First-principles data

| Formula | Symmetry | Method | Relaxation strain of the exfoliated layer [%] | Interlayer d-spacing of the bulk [Å] | Shortest interlayer contact [Å] |
|---|---|---|---|---|---|
| Ca4S3 | R-3m, No. 166 | r2SCAN+rVV10 | -0.6 | 13.09 | 3.96 |